Simulation summary

[r2SCAN meta-GGA] Sr2Cu2Al in C2/c, #15: unscreened Drude plasma frequency ħω_p = 3.06 eV, lowest bare plasma energy over all polarisations = 2.32 eV, lowest plasmon energy = 10.04 eV, plasmonic FOM (−Re ε/Im ε) at 633 nm = 0.64, fraction of incident sunlight absorbed by an opaque specimen = 35 %, visible light transmittance of a 10 nm film = 36 %